rhombohedral elemental antimony / PBE / unit-cell volume (hexagonal axes, 6 atoms): 190.7 Å³ / volume per atom: 31.78 Å³
cubic SrSnO3 [Pm-3m] / PET-MAD-S 1.6 (machine-learned potential) / unit-cell volume (5 atoms): 66.99 Å³